First-principles data

Q: What does r²SCAN give for ordered Cs0.5K1.5CdH4 (P-3m1, No. 164)?
A: The unit cell volume is 310.7 Å³ and the number of atoms in the cell is 14.

Q: What does r²SCAN give for Mg2CdHgSe4 (I-4, No. 82)?
A: The unit cell volume is 442.4 Å³ and the number of formula units Z is 2.